{"compound": "MgNi2AsO6", "space_group": "P1", "method": "r2SCAN+U", "effective mass of holes at 13° to the c-axis [m0]": 6.2, "effective mass of holes at 13° to the ac-plane normal [m0]": 6.4, "mh at 2° to [100] [m0]": 21}
{"compound": "Na4LaSc3Se8", "space_group": "R-3m", "method": "r2SCAN", "hole eff. mass (ab plane) [m0]": 0.54, "c-axis hole mass mh,c [m0]": 5.1}
{"compound": "BiTi2TaO8", "space_group": "C2/m", "method": "r2SCAN", "effective mass of holes at 11° to the c-axis [m0]": 0.37, "hole effective mass at 11° from the a* axis [m0]": 0.77, "hole effective mass along the b axis [m0]": 4.5}
{"compound": "Li4CrPu3S8", "space_group": "R-3m", "method": "r2SCAN", "hole eff. mass (ab plane) [m0]": 35}
{"compound": "KPr(SeO4)2", "space_group": "P21/c", "method": "r2SCAN", "effective mass of holes at 6° to the c-axis [m0]": 6.5, "hole effective mass along the b axis [m0]": 22, "hole effective mass at 6° from the a* axis [m0]": 29}
{"compound": "TiNb2O7", "space_group": "Cm", "method": "r2SCAN", "hole effective mass along the b axis [m0]": 4.0}
{"compound": "Na3Mg2SbO6", "space_group": "C2/m", "method": "r2SCAN", "effective mass of holes at 9° to the c-axis [m0]": 4.3, "hole effective mass at 9° from the a* axis [m0]": 6.2, "hole effective mass along the b axis [m0]": 8.5}
{"compound": "CsMnGe2Br8", "space_group": "P-1", "method": "r2SCAN+U+rVV10", "effective mass of holes at 23° to the ac-plane normal [m0]": 1.5, "mh at 7° to [100] [m0]": 3.3, "effective hole mass 16° away from the [011] direction [m0]": 4.5}